Formula, Space group, Method, Result
Sc2HfPt9, No. 123, r2SCAN meta-GGA, imaginary part of the interband dielectric function at 3 eV 33; imaginary part of the interband dielectric function at 5 eV 9.2
Sc2ZrIr, No. 63, r2SCAN meta-GGA, imaginary part of the interband dielectric function at 3 eV 11; imaginary part of the interband dielectric function at 5 eV 8.2
OsSi, Pm-3m, r2SCAN meta-GGA, imaginary part of the interband dielectric function at 0.5 eV 35; imaginary part of the interband dielectric function at 0.75 eV 8.4; imaginary part of the interband dielectric function at 1 eV 3.6; imaginary part of the interband dielectric function at 1.25 eV 2.1; imaginary part of the interband dielectric function at 1.5 eV 1.6; imaginary part of the interband dielectric function at 2 eV 3.8
La3Pt7Si4, C2/m, r2SCAN meta-GGA, imaginary part of the interband dielectric function at 3 eV 14; imaginary part of the interband dielectric function at 5 eV 8.5
BaSrPt2, No. 187, r2SCAN meta-GGA, imaginary part of the interband dielectric function at 0.5 eV 73; imaginary part of the interband dielectric function at 0.75 eV 26; imaginary part of the interband dielectric function at 1 eV 9.9; imaginary part of the interband dielectric function at 1.25 eV 7.3; imaginary part of the interband dielectric function at 1.5 eV 7.3; imaginary part of the interband dielectric function at 2 eV 5.8
Zr2SeS2, No. 15, r2SCAN meta-GGA, imaginary part of the interband dielectric function at 0.5 eV 27; imaginary part of the interband dielectric function at 0.75 eV 15; imaginary part of the interband dielectric function at 1 eV 7.1; imaginary part of the interband dielectric function at 1.25 eV 9.6; imaginary part of the interband dielectric function at 1.5 eV 8.5; imaginary part of the interband dielectric function at 2 eV 5.7
SrIn2Ga2, I4/mmm, r2SCAN meta-GGA, imaginary part of the interband dielectric function at 0.5 eV 52; imaginary part of the interband dielectric function at 0.75 eV 37; imaginary part of the interband dielectric function at 1 eV 17; imaginary part of the interband dielectric function at 1.25 eV 20; imaginary part of the interband dielectric function at 1.5 eV 25; imaginary part of the interband dielectric function at 2 eV 20
BaRhAl11, C2/m, r2SCAN meta-GGA, imaginary part of the interband dielectric function at 3 eV 16; imaginary part of the interband dielectric function at 5 eV 5.1